Calculated properties

crystal; space group; case; theory; remark; result
MgGeN2; I-42d, #122; -; DFT (r2SCAN); -; "second-order elastic constant C33 194.3 GPa; second-order elastic constant C44 147.1 GPa; maximum phonon frequency at Γ (simulation cell) 753.2 cm^-1; Hill-averaged Poisson ratio 0.274; speed of sound (longitudinal, polycrystalline) 7.974 km/s; transverse acoustic velocity vT in polycrystalline form 4.453 km/s"
film of ZrSi on Si (111); -; -; DFT (r2SCAN); -; specific interfacial energy 0.86 J/m2
WPd2Ni2; C2/m, #12; -; MACE-MPA-0 (machine-learned potential); -; minimum optical phonon frequency ω_min at the Γ point (imaginary modes negative) 106.7 cm^-1
K3Tl3NiF8; R-3m, #166; -; r2SCAN+U; -; Ni atomic magnetic moment μ(Ni) 1.76 μB
Tl3AcNp2Te6; C2/m, #12; -; r2SCAN+rVV10; -; "Vzz at the Ac nucleus 5.28 ×10²¹ V/m²; electric field gradient asymmetry η at the actinium nucleus 0.22"
LiCu4S4; P-3m1, #164; -; PET-OMat-S (machine-learned potential); without LO-TO splitting; highest phonon wavenumber at q = 0 (without LO–TO splitting) 433 cm^-1
ScInS2; R-3m; (10-110) surface, ending in S over ScIn; DFT (r2SCAN); -; direction-averaged surface stress (tensile positive) 0.4 N/m
KNa2Sc2TiSe6; P-3m1, #164; -; DFT (r2SCAN); -; "mass density 4.12 g/cm^3; crystal binding energy relative to isolated atoms 4.27 eV per atom"